DFT results

BiAgSr2O6 (space group P21/c), temp. 300 K
functional: r²SCAN
cubic forces at classical thermal displacements percent of harmonic: 18
four phonon percent of heat carrying phonons scattering: 6
tunnelling percent of conductivity: 8

Sc2MnTeO8 (space group Cmmm), temp. 600 K
functional: r2SCAN+U
cubic forces at classical thermal displacements percent of harmonic: 19
four phonon percent of heat carrying phonons scattering: 9
tunnelling percent of conductivity: 7

ZrBiO4 (space group P-1), temp. 600 K
functional: r²SCAN
cubic forces at classical thermal displacements percent of harmonic: 20
four phonon percent of heat carrying phonons scattering: 13
tunnelling percent of conductivity: 48

BaTiTeO6 (space group P-31c), at 300 K
functional: r²SCAN
cubic forces at classical thermal displacements percent of harmonic: 14
four phonon percent of heat carrying phonons scattering: 6
tunnelling percent of conductivity: 5

SrMnO2I (space group Cmcm), at 300 K
functional: r2SCAN+U
cubic forces at classical thermal displacements percent of harmonic: 16
four phonon percent of heat carrying phonons scattering: 10
tunnelling percent of conductivity: 4

VIn2ScO6 (space group R3), temp. 600 K
functional: r2SCAN+U
cubic forces at classical thermal displacements percent of harmonic: 23
four phonon percent of heat carrying phonons scattering: 7
tunnelling percent of conductivity: 22

Ba2VB2O6 (space group C2/m), temp. 300 K
functional: r2SCAN+U
cubic forces at classical thermal displacements percent of harmonic: 14
four phonon percent of heat carrying phonons scattering: 16
tunnelling percent of conductivity: 9

Ba3SrBiO6 (space group R-3), at 300 K
functional: r²SCAN
cubic forces at classical thermal displacements percent of harmonic: 17
four phonon percent of heat carrying phonons scattering: 20
tunnelling percent of conductivity: 40